Calculated properties

When trigonal GaSiO<sub>3</sub> (space group P-31m) is calculated with r2SCAN+rVV10, the electron density-of-states effective mass is 0.43 m₀, the valence-band DOS effective mass is 0.88 m₀, the smallest vertical gap to the next band up among states near the conduction band edge is 1.85 eV, the lightest principal electron mass is 0.34 m₀, the largest principal value of the conduction-band effective mass tensor is 0.50 m₀ and the magnitude of the exchange splitting of the conduction band edge is 0.00 eV.
We ran r2SCAN on orthorhombic SiC (space group Pbca) and found that its electron density-of-states effective mass is 0.68 m₀, its valence-band DOS effective mass is 0.97 m₀, its smallest vertical gap to the next band up among states near the conduction band edge is 0.13 eV, its lightest principal electron mass is 0.35 m₀, its largest principal value of the conduction-band effective mass tensor is 0.64 m₀ and its magnitude of the exchange splitting of the conduction band edge is 0.00 eV. Experimentally, SiC (phase not stated) has an electron mass of 0.6 m_e (mean value).
We ran r2SCAN+rVV10 on AgAlTe2 (space group I-42d) and found that its electron density-of-states effective mass is 0.14 m₀, its valence-band DOS effective mass is 0.60 m₀, its smallest vertical gap to the next band up among states near the conduction band edge is 0.42 eV, its lightest principal electron mass is 0.14 m₀, its largest principal value of the conduction-band effective mass tensor is 0.15 m₀ and its magnitude of the exchange splitting of the conduction band edge is 0.00 eV.